DFT results

Q: What does DFT (r2SCAN) give for Bi1 Ca5 Zn2 in I4/mcm?
A: The bare plasma frequency ωpl is 2.52 eV, the rms electron group velocity at EF is 3.22 ×10⁵ m/s, the product of resistivity and mean free path is 28.2 ×10⁻¹⁶ Ω m², the plasma frequency along the direction where it is lowest is 1.79 eV, the largest principal plasma frequency is 2.82 eV and the product of resistivity and electron mean free path along the most favourable axis is 23.9 ×10⁻¹⁶ Ω m².

Task: estimate the r2SCAN+rVV10 result for Zr3Te2 in I4/mmm.
Answer: bare plasma frequency ωpl 2.98 eV, rms electron group velocity at EF 4.81 ×10⁵ m/s, product of resistivity and mean free path 27.5 ×10⁻¹⁶ Ω m², plasma frequency along the direction where it is lowest 1.17 eV, largest principal plasma frequency 3.55 eV and product of resistivity and electron mean free path along the most favourable axis 19.4 ×10⁻¹⁶ Ω m²

Q: What does DFT (r2SCAN) give for Ca1 Ni9 Sr2 in R-3m?
A: The bare plasma frequency ωpl is 2.82 eV, the rms electron group velocity at EF is 2.59 ×10⁵ m/s, the product of resistivity and mean free path is 18.3 ×10⁻¹⁶ Ω m², the plasma frequency along the direction where it is lowest is 2.11 eV, the largest principal plasma frequency is 3.11 eV and the product of resistivity and electron mean free path along the most favourable axis is 15.4 ×10⁻¹⁶ Ω m².

Task: estimate the r2SCAN+rVV10 result for Au2 Na1 Sb2 in C2/m.
Answer: bare plasma frequency ωpl 3.92 eV, rms electron group velocity at EF 8.19 ×10⁵ m/s, product of resistivity and mean free path 26.9 ×10⁻¹⁶ Ω m², plasma frequency along the direction where it is lowest 2.57 eV, largest principal plasma frequency 5.15 eV and product of resistivity and electron mean free path along the most favourable axis 16.2 ×10⁻¹⁶ Ω m²

Task: estimate the DFT (r2SCAN) result for Ag4 Au5 Mn1 in P4/mmm.
Answer: bare plasma frequency ωpl 6.23 eV, rms electron group velocity at EF 9.53 ×10⁵ m/s, product of resistivity and mean free path 12.6 ×10⁻¹⁶ Ω m², plasma frequency along the direction where it is lowest 5.80 eV, largest principal plasma frequency 6.44 eV and product of resistivity and electron mean free path along the most favourable axis 11.8 ×10⁻¹⁶ Ω m²

Task: estimate the DFT (r2SCAN) result for Ga2 Sn1 Ti3 in Cmmm.
Answer: bare plasma frequency ωpl 3.95 eV, rms electron group velocity at EF 4.44 ×10⁵ m/s, product of resistivity and mean free path 15.5 ×10⁻¹⁶ Ω m², plasma frequency along the direction where it is lowest 3.05 eV, largest principal plasma frequency 4.41 eV and product of resistivity and electron mean free path along the most favourable axis 12.8 ×10⁻¹⁶ Ω m²

Q: What does DFT (r2SCAN) give for Co1 Ge3 Sr1 in Cmmm?
A: The bare plasma frequency ωpl is 2.72 eV, the rms electron group velocity at EF is 3.52 ×10⁵ m/s, the product of resistivity and mean free path is 26.0 ×10⁻¹⁶ Ω m², the plasma frequency along the direction where it is lowest is 1.82 eV, the largest principal plasma frequency is 3.64 eV and the product of resistivity and electron mean free path along the most favourable axis is 14.5 ×10⁻¹⁶ Ω m².

Task: estimate the DFT (r2SCAN) result for Al1 Ni4 U1 in F-43m.
Answer: bare plasma frequency ωpl 2.86 eV, rms electron group velocity at EF 2.88 ×10⁵ m/s, product of resistivity and mean free path 18.1 ×10⁻¹⁶ Ω m² and transport spin polarization Pt -29 %

Task: estimate the DFT (r2SCAN) result for Cu5 Pt1 Zn6 in Cmmm.
Answer: bare plasma frequency ωpl 7.59 eV, rms electron group velocity at EF 10.6 ×10⁵ m/s, product of resistivity and mean free path 9.26 ×10⁻¹⁶ Ω m², plasma frequency along the direction where it is lowest 7.24 eV, largest principal plasma frequency 7.86 eV and product of resistivity and electron mean free path along the most favourable axis 8.52 ×10⁻¹⁶ Ω m²

Q: What does DFT (r2SCAN) give for Au1 Ca2 Ga3 in Cm?
A: The bare plasma frequency ωpl is 4.01 eV, the rms electron group velocity at EF is 5.65 ×10⁵ m/s, the product of resistivity and mean free path is 19.5 ×10⁻¹⁶ Ω m², the plasma frequency along the direction where it is lowest is 3.46 eV, the largest principal plasma frequency is 4.65 eV and the product of resistivity and electron mean free path along the most favourable axis is 15.3 ×10⁻¹⁶ Ω m².

Task: estimate the DFT (r2SCAN) result for Cu1 Pt3 Sc2 Si4 in P-4m2.
Answer: bare plasma frequency ωpl 4.72 eV, rms electron group velocity at EF 5.61 ×10⁵ m/s, product of resistivity and mean free path 13.4 ×10⁻¹⁶ Ω m², plasma frequency along the direction where it is lowest 4.53 eV, largest principal plasma frequency 4.81 eV and product of resistivity and electron mean free path along the most favourable axis 13.2 ×10⁻¹⁶ Ω m²